{"compound": "B2 MoTa", "method": "PET-OMAD-S (machine-learned potential)", "arithmetic mean of the Voigt and Reuss shear moduli [GPa]": 53.22, "VRH Young's modulus [GPa]": 147.5, "highest phonon frequency at q = 0 for the cell used in the calculation [cm⁻¹]": 226.3, "ΔH_mix from the Im3̄m end members Mo and Ta [meV per atom]": -171.0, "polycrystalline Poisson's ratio ν (Hill average)": 0.386, "polycrystalline longitudinal sound velocity [km s⁻¹]": 4.503}
{"compound": "Rh₃Sn", "space_group": "P6₃/mmc, hexagonal", "method": "DFT (r2SCAN)", "density ρ [g/cm^3]": 11.74, "energy above the lowest-energy combination of other phases [meV per atom]": 12, "cohesive energy [eV/atom]": 5.16, "Fermi-level density of states [per eV per atom]": 0.79}
{"compound": "nickel monoboride", "space_group": "Pnma, orthorhombic", "method": "DFT (r2SCAN)", "theoretical VBM–CBM gap [eV]": 0.0, "experimental value": "NiB (Cmcm): band gap = 0 eV (metallic, no gap)"}
{"compound": "Co₄Fe₅Ge₃O₁₆", "space_group": "Cm, monoclinic", "method": "r2SCAN+U", "theoretical direct band gap [eV]": 0.85}